Calculated properties

compound; symmetry; method; result
CaLaAuZn; F4̄3m; HSE06; "unit cell volume 411.3 Å³; number of atoms in the cell 16; volume per atom 25.71 Å³"
MgBeSi₂AsP₃; P1; HSE06; "unit-cell volume 153.5 Å³; number of formula units Z 1; volume per atom 19.18 Å³"
Li2PbO3; C2/c; r2SCAN; unit cell volume (48 atoms) 519.8 Å³
Ta₃NbNi₄; I4mm; MACE-MPA-0 (machine-learned potential); unit cell volume (16 atoms) 232.5 Å³
Ag₂V₄O₁₁; Cm; r2SCAN; "cell volume 450.8 Å³; number of formula units Z 2; volume per atom 13.26 Å³"
SrTe₂; I4/mcm; r²SCAN+rVV10; "volume of the conventional unit cell (12 atoms) 413.5 Å³; volume per atom 34.46 Å³"
rhodarsenide (Rh₂As); -; PBEsol; unit cell volume (Z = 4) 168.5 Å³
CuCrSe4; P21/c; r2SCAN; "unit cell volume 231.7 Å³; number of formula units Z 2; volume per atom 19.31 Å³"
wurtzite InP; -; PBEsol; "volume of the unit cell 101.5 Å³; number of formula units Z 2; volume per atom 25.37 Å³"
VF₂; I4/m; r²SCAN+U; "volume of the unit cell 367.0 Å³; number of formula units Z 8"
Cd2SnPbP3Bi; P1; PBEsol; unit cell volume (8 atoms) 226.6 Å³
Ba2YPaO6; Fm-3m; MACE-MPA-0 (machine-learned potential); conventional cell volume (Z = 4) 699.5 Å³
CrB; Cmcm; PBEsol; volume of the unit cell (Z = 4) 65.27 Å³
AlNiP; P6₃/mmc; SevenNet-l3i5 (machine-learned potential); unit cell volume (Z = 2) 80.05 Å³
BaCuTeF; P4/nmm; MACE-MPA-0 (machine-learned potential); "volume of the conventional unit cell 190.7 Å³; number of formula units Z 2"
Ti₅CoSb₃; P6₃/mcm; PBE; "unit cell volume 316.4 Å³; number of atoms in the cell 18; volume per atom 17.58 Å³"
Sc₃As₂Te; C2/m; r2SCAN; conventional cell volume (12 atoms) 265.4 Å³
fcc Ir; Fm3̄m; PBEsol; "unit cell volume (4 atoms) 56.19 Å³; volume per atom 14.05 Å³"
In₃As₅F₁₂; P6₃mc; r²SCAN+rVV10; unit cell volume (Z = 2) 718.8 Å³
Li₂BaNiO₄; I4̄2m; r²SCAN+U; "conventional cell volume 204.8 Å³; number of formula units Z 2"
CaZrPd₄Bi₂; R3̄m; PET-MAD-S 1.6 (machine-learned potential); "unit cell volume (hexagonal axes) 494.3 Å³; number of formula units Z 3"
ZnBiCl; Cmcm; LDA; "conventional cell volume 319.8 Å³; number of atoms in the cell 12"
CuAlS₂; P4̄m2; TM; unit cell volume (Z = 1) 72.31 Å³
CdTaO₃; Pm3̄m; SCAN; "volume of the unit cell 63.21 Å³; number of formula units Z 1"